{"formula": "Au2 Nb1 V2", "sg": "I4/mmm", "xc": "r2SCAN", "formation energy [eV per atom]": -0.13}
{"formula": "Ba1 Ni3 Sr1", "sg": "P3m1", "xc": "r2SCAN+rVV10", "average atomic basin volume of barium from Bader analysis [Å³]": 37.9, "average atomic basin volume of strontium from Bader analysis [Å³]": 38.7, "average atomic basin volume of nickel from Bader analysis [Å³]": 17.2}
{"formula": "Hf2Si/AlN (0001) interface", "xc": "r2SCAN", "interface energy per unit area [J/m²]": 2.06}
{"formula": "La1 Mg4 Zn8", "sg": "I4/mmm", "xc": "r2SCAN", "hyperbolic window width [eV]": 0.00, "interband ε2 averaged over 800–2500 nm": 62}
{"formula": "Eu1 Ga3 Mg1", "sg": "I-4m2", "xc": "r2SCAN", "main component Vzz of the EFG tensor at Eu [×10²¹ V/m²]": 6.76, "η of the EFG at Eu": 0.00, "Eu quadrupolar coupling constant CQ (absolute value) [MHz]": 148, "Eu NQR frequency ν_NQR (highest line) [MHz]": 44.3, "main component Vzz of the EFG tensor at Mg [×10²¹ V/m²]": -1.41, "η of the EFG at Mg": 0.00}
{"formula": "rhombohedral Al2O3 (0001) covered by orthorhombic Ru2Si (100)", "xc": "r2SCAN+rVV10", "remark": "this method failed a lab check: work of separation", "work of interfacial separation [J/m²]": 1.91}
{"formula": "Mg2 O8 Te3", "sg": "C2/c", "case": "p-type conduction", "xc": "r2SCAN with spin–orbit coupling", "maximum PF/τ at 300 K [×10¹⁰ W/(m K² s)]": 15, "maximum PF/τ at 600 K [×10¹⁰ W/(m K² s)]": 21}
{"formula": "Ru1 Sn3 Y1", "sg": "I4mm", "xc": "r2SCAN", "ρλ along the worst axis [×10⁻¹⁶ Ω m²]": 29.5}
{"formula": "Br4 Ga2 Hg1 Pb1", "sg": "C2/m", "xc": "r2SCAN", "hole eff. mass (directional harmonic avg.) [mₑ]": 0.512}
{"formula": "zinc-blende CdTe", "sg": "F-43m", "case": "Cd vacancy", "xc": "HSE06", "metastable ε(0/-) − Ev [eV]": 0.65, "metastable Ec − ε(0/-) [eV]": 0.87, "metastable ε(-/2-) − Ev [eV]": 0.44, "metastable Ec − ε(-/2-) [eV]": 1.07}
{"formula": "Hf1 N1 Ti1", "sg": "I4_1md", "xc": "r2SCAN", "mass per unit volume [g/cm³]": 9.38, "ΔE vs. competing phases [meV/atom]": 77, "atomization energy per atom [eV per atom]": 6.61, "density of states at the Fermi level [per eV per atom]": 0.45}
{"formula": "Cu3 P1 S4", "sg": "P-43m", "xc": "GAM", "bulk modulus B0 [GPa]": 57}
{"formula": "C6H14Cl2MnN2O4", "sg": "P2_1", "xc": "r2SCAN+rVV10", "bulk modulus B0 [GPa]": 17}
{"formula": "Br6 Mn15 O20", "sg": "Fm-3m", "xc": "HSE06", "maximum absolute local magnetic moment on Mn (atomic-sphere integration) [μB]": 4.37, "maximum absolute local magnetic moment on Br (atomic-sphere integration) [μB]": 0.17}
{"formula": "Pd3 Rh1 Zr4", "sg": "Pm", "xc": "r2SCAN", "volume-normalized absorption cross section of a small nanosphere in water (400–700 nm) [μm²/μm³]": 15, "volume-normalized absorption cross section of a small nanosphere in water (700–1350 nm) [μm²/μm³]": 5.1}
{"formula": "Ca1 Cu1 Ir1 La1", "sg": "Amm2", "xc": "r2SCAN", "N(EF) with SOC [per eV per atom]": 0.55, "E_coh (SOC) [eV per atom]": 4.44}
{"formula": "Hf3 N4", "sg": "C2/m", "xc": "r2SCAN", "bulk modulus B0 [GPa]": 208, "measured": "Hf3 N4 (phase not stated): bulk modulus = 227 GPa"}
{"formula": "Se4 Sn5 Te1", "sg": "C2/m", "case": "p-type conduction", "xc": "HSE06 with spin–orbit coupling", "maximum PF/τ at 300 K [×10¹⁰ W/(m K² s)]": 21, "maximum PF/τ at 600 K [×10¹⁰ W/(m K² s)]": 59, "maximum PF/τ at 900 K [×10¹⁰ W/(m K² s)]": 95}
{"formula": "Mn2 O3 Pr2 Se2", "sg": "I4/mmm", "case": "evaluated at temperature T = 300 K", "xc": "r2SCAN", "lattice thermal conductivity (kL) [W/(m K)]": 2.2, "isotope-pure lattice thermal conductivity (LTC) [W/(m K)]": 2.2, "lattice thermal conductivity of a polycrystal with 100 nm grains [W/(m K)]": 1.9, "thermal diffusivity due to phonons [mm²/s]": 1.0, "constant-volume volumetric heat capacity ρc_v [MJ/(m³ K)]": 2.07, "heat-capacity-weighted phonon–phonon linewidth in per cent of frequency": 7.8}
{"formula": "LaVN2", "sg": "C2", "xc": "r2SCAN", "44 component of the elastic stiffness tensor in Voigt notation [GPa]": 68.6, "55 component of the elastic stiffness tensor in Voigt notation [GPa]": 62.5, "66 component of the elastic stiffness tensor in Voigt notation [GPa]": 54.2, "15 component of the elastic stiffness tensor in Voigt notation [GPa]": -11.8, "25 component of the elastic stiffness tensor in Voigt notation [GPa]": 7.0, "35 component of the elastic stiffness tensor in Voigt notation [GPa]": 1.9}
{"formula": "In0.875Al0.125As0.8125Sb0.1875/InGaSb (6.25% In) heterojunction, coherently strained to (001)-oriented GaSb", "xc": "HSE06 with spin–orbit coupling", "conduction band offset Ec(In0.0625Ga0.9375Sb) − Ec(In0.875Al0.125As0.8125Sb0.1875) [eV]": 0.650, "valence band offset Ev(In0.875Al0.125As0.8125Sb0.1875) − Ev(In0.0625Ga0.9375Sb) [eV]": -0.513, "calculated band gap Eg of In0.875Al0.125As0.8125Sb0.1875 [eV]": 0.362, "calculated band gap Eg of In0.0625Ga0.9375Sb [eV]": 0.499}
{"formula": "Br2 Ca1 I2 Na2", "sg": "C2/m", "xc": "r2SCAN+rVV10", "main component Vzz of the EFG tensor at Na [×10²¹ V/m²]": -0.25, "η of the EFG at Na": 0.32, "Na quadrupolar coupling constant CQ (absolute value) [MHz]": 0.637, "Na NQR frequency ν_NQR (highest line) [MHz]": 0.324, "main component Vzz of the EFG tensor at Ca [×10²¹ V/m²]": -1.65, "η of the EFG at Ca": 0.31}
{"formula": "As1 Au2 Bi1 K4", "sg": "Amm2", "xc": "r2SCAN+rVV10", "calculated direct gap Eg^dir [eV]": 1.27, "calculated band gap in the presence of spin-orbit coupling [eV]": 1.07}
{"formula": "Al1 Pt8", "sg": "I4/mmm", "case": "-3% strain applied along the [001] axis", "xc": "HSE06", "calculated VBM–CBM gap [eV]": 0.00}